When CrV4S4 (I4/m) is calculated with PBEsol, the unit cell volume (18 atoms) is 240.9 Å³.
We ran PET-OMat-S (machine-learned potential) on Au7Co (I4/mmm) (remark: not the ground state) and found that its unit-cell volume is 275.8 Å³ and its number of formula units Z is 2.
When V6BaO11 (P6_3/mmc) is calculated with optB86b-vdW, the volume of the conventional unit cell (36 atoms) is 375.8 Å³.
We ran r2SCAN on InGa2 (I4/mmm) (remark: doubtful: the k-mesh, or the interpolation on it, may be too coarse) and found that its cell volume is 125.6 Å³ and its number of atoms in the cell is 6.